Calculated properties

C34H20 in C2
functional: r²SCAN+rVV10
density-of-states mass of conduction electrons: 8.8 m0
300 K effective density of conduction-band states N_C: 6.6e+20 per cm³
E_CB2 − E_CB1: 0.46 eV
effective mass (holes): 3.6 m0
m_h* (DOS): 5.9 m0
valence-band effective DOS at 300 K: 3.6e+20 per cm³

monoclinic Rb2UO2Cl4 in #12
functional: r²SCAN+rVV10
density-of-states mass of conduction electrons: 38 m0
300 K effective density of conduction-band states N_C: 5.8e+21 per cm³
E_CB2 − E_CB1: 0.11 eV
effective mass (holes): 3.8 m0
m_h* (DOS): 8.8 m0
valence-band effective DOS at 300 K: 6.6e+20 per cm³

tetragonal TlBi2O4Cl in #123
functional: r2SCAN
density-of-states mass of conduction electrons: 0.32 m0
300 K effective density of conduction-band states N_C: 4.5e+18 per cm³
E_CB2 − E_CB1: 0.73 eV
effective mass (holes): 1.0 m0
m_h* (DOS): 2.6 m0
valence-band effective DOS at 300 K: 1e+20 per cm³

trigonal barium cadmium niobate in #164
functional: r2SCAN
density-of-states mass of conduction electrons: 1.6 m0
300 K effective density of conduction-band states N_C: 5.3e+19 per cm³
E_CB2 − E_CB1: 0.12 eV
effective mass (holes): 1.4 m0
m_h* (DOS): 6.3 m0
valence-band effective DOS at 300 K: 3.9e+20 per cm³

tetragonal Sr2NiSbO6 in #87
functional: r²SCAN+U
density-of-states mass of conduction electrons: 5.2 m0
300 K effective density of conduction-band states N_C: 3e+20 per cm³
energy offset of the next same-spin conduction band: 4.89 eV
separation between the spin-up and spin-down conduction band minima: 1.35 eV
effective mass (holes): 0.96 m0
m_h* (DOS): 0.76 m0

monoclinic Na2Cu2NpS4 in #12
functional: r2SCAN
density-of-states mass of conduction electrons: 2.0 m0
300 K effective density of conduction-band states N_C: 7.3e+19 per cm³
energy offset of the next same-spin conduction band: 0.11 eV
separation between the spin-up and spin-down conduction band minima: 0.74 eV
effective mass (holes): 0.99 m0
m_h* (DOS): 1.3 m0

SrSe4Br6 in P-1
functional: r²SCAN+rVV10
density-of-states mass of conduction electrons: 2.6 m0
300 K effective density of conduction-band states N_C: 1.1e+20 per cm³
E_CB2 − E_CB1: 0.04 eV
effective mass (holes): 2.2 m0
m_h* (DOS): 3.8 m0
valence-band effective DOS at 300 K: 1.8e+20 per cm³

CsPH in P1
functional: r²SCAN+rVV10
density-of-states mass of conduction electrons: 0.88 m0
300 K effective density of conduction-band states N_C: 2.1e+19 per cm³
E_CB2 − E_CB1: 0.75 eV
effective mass (holes): 3.4 m0
m_h* (DOS): 4.1 m0
valence-band effective DOS at 300 K: 2.1e+20 per cm³

monoclinic Fr3NpF6 in #12
functional: r2SCAN
density-of-states mass of conduction electrons: 0.27 m0
300 K effective density of conduction-band states N_C: 3.6e+18 per cm³
energy offset of the next same-spin conduction band: 1.12 eV
separation between the spin-up and spin-down conduction band minima: 0.07 eV
m_h* (DOS): 20 m0
valence-band effective DOS at 300 K: 2.3e+21 per cm³

monoclinic barium bismuthate in #12
functional: r2SCAN
density-of-states mass of conduction electrons: 0.32 m0
300 K effective density of conduction-band states N_C: 4.5e+18 per cm³
E_CB2 − E_CB1: 4.21 eV
effective mass (holes): 0.67 m0
m_h* (DOS): 2.8 m0
valence-band effective DOS at 300 K: 1.1e+20 per cm³

rhombohedral CsTmO2 in #166
functional: r2SCAN
density-of-states mass of conduction electrons: 1.2 m0
300 K effective density of conduction-band states N_C: 3.3e+19 per cm³
E_CB2 − E_CB1: 2.77 eV
effective mass (holes): 1.9 m0
m_h* (DOS): 2.5 m0
valence-band effective DOS at 300 K: 9.9e+19 per cm³

Ba3CaS4 in Cmmm
functional: r²SCAN+rVV10
density-of-states mass of conduction electrons: 0.57 m0
300 K effective density of conduction-band states N_C: 1.1e+19 per cm³
E_CB2 − E_CB1: 0.08 eV
effective mass (holes): 0.85 m0
m_h* (DOS): 2.7 m0
valence-band effective DOS at 300 K: 1.1e+20 per cm³

orthorhombic Rb2CoTiS4 in #70
functional: r²SCAN+rVV10
density-of-states mass of conduction electrons: 6.5 m0
300 K effective density of conduction-band states N_C: 4.2e+20 per cm³
energy offset of the next same-spin conduction band: 0.00 eV
effective mass (holes): 4.4 m0
m_h* (DOS): 5.9 m0
valence-band effective DOS at 300 K: 3.6e+20 per cm³

monoclinic cesium pyrosulfate in #15
functional: r2SCAN
density-of-states mass of conduction electrons: 0.53 m0
300 K effective density of conduction-band states N_C: 9.6e+18 per cm³
E_CB2 − E_CB1: 1.04 eV
m_h* (DOS): 37 m0
valence-band effective DOS at 300 K: 5.7e+21 per cm³
energy separation ΔE to the next valence band: 0.00 eV

monoclinic Ba7Bi4O in #12
functional: r²SCAN+rVV10
density-of-states mass of conduction electrons: 2.2 m0
300 K effective density of conduction-band states N_C: 8e+19 per cm³
E_CB2 − E_CB1: 0.20 eV
effective mass (holes): 2.0 m0
m_h* (DOS): 3.6 m0
valence-band effective DOS at 300 K: 1.7e+20 per cm³

PuCl4 in Cmmm
functional: r²SCAN+rVV10
density-of-states mass of conduction electrons: 3.9 m0
300 K effective density of conduction-band states N_C: 2e+20 per cm³
energy offset of the next same-spin conduction band: 0.01 eV
separation between the spin-up and spin-down conduction band minima: 1.26 eV
effective mass (holes): 3.9 m0
m_h* (DOS): 3.3 m0

rhombohedral Ra3Y4O9 in #155
functional: r2SCAN
density-of-states mass of conduction electrons: 0.44 m0
300 K effective density of conduction-band states N_C: 7.2e+18 per cm³
E_CB2 − E_CB1: 1.25 eV
effective mass (holes): 4.3 m0
m_h* (DOS): 4.3 m0
valence-band effective DOS at 300 K: 2.2e+20 per cm³

rhombohedral MgNiTi2O6 in #146
functional: r²SCAN+U
density-of-states mass of conduction electrons: 14 m0
300 K effective density of conduction-band states N_C: 1.3e+21 per cm³
energy offset of the next same-spin conduction band: 0.03 eV
effective mass (holes): 8.8 m0
m_h* (DOS): 18 m0
valence-band effective DOS at 300 K: 1.8e+21 per cm³

Tl2Zr3OF12 in R-3m
functional: r2SCAN
density-of-states mass of conduction electrons: 23 m0
300 K effective density of conduction-band states N_C: 2.7e+21 per cm³
E_CB2 − E_CB1: 0.00 eV
effective mass (holes): 3.9 m0
m_h* (DOS): 8.1 m0
valence-band effective DOS at 300 K: 5.8e+20 per cm³

monoclinic ordered K0.5Na0.5YCl4 in #10
functional: r²SCAN+rVV10
density-of-states mass of conduction electrons: 3.9 m0
300 K effective density of conduction-band states N_C: 1.9e+20 per cm³
E_CB2 − E_CB1: 0.53 eV
effective mass (holes): 13 m0
m_h* (DOS): 17 m0
valence-band effective DOS at 300 K: 1.8e+21 per cm³

tetragonal Cs2CdSnTe4 in #121
functional: r²SCAN+rVV10
density-of-states mass of conduction electrons: 0.40 m0
300 K effective density of conduction-band states N_C: 6.4e+18 per cm³
E_CB2 − E_CB1: 1.96 eV
effective mass (holes): 0.91 m0
m_h* (DOS): 1.6 m0
valence-band effective DOS at 300 K: 5.2e+19 per cm³

orthorhombic YCuHfS4 in #74
functional: r2SCAN
density-of-states mass of conduction electrons: 0.24 m0
300 K effective density of conduction-band states N_C: 3e+18 per cm³
E_CB2 − E_CB1: 0.48 eV
effective mass (holes): 0.57 m0
m_h* (DOS): 0.72 m0
valence-band effective DOS at 300 K: 1.5e+19 per cm³

rhombohedral Na2SrSn3O8 in #160
functional: r2SCAN
density-of-states mass of conduction electrons: 0.35 m0
300 K effective density of conduction-band states N_C: 5.3e+18 per cm³
E_CB2 − E_CB1: 3.20 eV
effective mass (holes): 10 m0
m_h* (DOS): 20 m0
valence-band effective DOS at 300 K: 2.3e+21 per cm³

triclinic C19H13ClN2O2 in #2
functional: r²SCAN+rVV10
density-of-states mass of conduction electrons: 6.6 m0
300 K effective density of conduction-band states N_C: 4.3e+20 per cm³
E_CB2 − E_CB1: 0.16 eV
effective mass (holes): 22 m0
m_h* (DOS): 9.0 m0
valence-band effective DOS at 300 K: 6.8e+20 per cm³